* monoclinic PbTiO<sub>3</sub> (lead titanate) (C2/c, No. 15), N dopant on an O site, site (0.1, 0.44, 0.92), multiplicity 8, Wyckoff letter f: HSE06 (2+/3+) CTL above the VBM 1.05 eV, (2+/3+) CTL below the CBM 2.80 eV
* tetragonal ordered Mg<sub>0.5</sub>Cd<sub>0.25</sub>Zn<sub>0.25</sub>S (I-42m, No. 121), Al dopant on a Mg site: r2SCAN with HSE06 band edges (0/+) CTL above the VBM 3.40 eV, (0/+) CTL below the CBM 0.06 eV
* MgCd2ZnO4 (Imma), Al on Mg's site: r2SCAN with HSE06 band edges (remark: further charges may be stable) (0/+) CTL above the VBM 1.92 eV, (0/+) CTL below the CBM 0.01 eV
* AgIn2AsS2 (I-4m2), Ag vacancy: DD-RSH-CAM (-/0) CTL above the VBM 0.06 eV, (-/0) CTL below the CBM 0.94 eV
* monoclinic HfO2 (P21/c), Al on Hf's site next to Ca on Hf's site: HSE06 (remark: the host may rearrange around Al_Hf–Ca_Hf(0); the host may rearrange around Al_Hf–Ca_Hf(-1)) (-/0) CTL above the VBM 0.68 eV, (-/0) CTL below the CBM 5.01 eV
* triclinic Hf<sub>3</sub>Y<sub>4</sub>O<sub>12</sub> (P-1, No. 2), interstitial Hf: r2SCAN with HSE06 band edges (remark: further charges may be stable) (-/0) CTL above the VBM 5.22 eV, (-/0) CTL below the CBM 0.90 eV
* double perovskite MgLa<sub>2</sub>GeO<sub>6</sub>, O vacancy: DD-RSH-CAM (0/2+) CTL above the VBM 4.21 eV, (0/2+) CTL below the CBM 2.88 eV
* rhombohedral Ga<sub>2</sub>MgSe<sub>2</sub>S<sub>2</sub> (R-3m, No. 166), N dopant on a S site: r2SCAN+rVV10 with HSE06 band edges (remark: further charges may be stable) (-/0) CTL above the VBM 0.72 eV, (-/0) CTL below the CBM 1.66 eV